| formula | space group | functional | result |
|---|---|---|---|
| RbLa2ThSb2Te2 | R-3m | r²SCAN+rVV10 | cell volume V (hexagonal axes, 24 atoms) 877.0 Å³ |
| MgIn3Ga3 | R-3 | r2SCAN | cell volume V (hexagonal axes) 910.6 Å³; number of atoms in the cell 42 |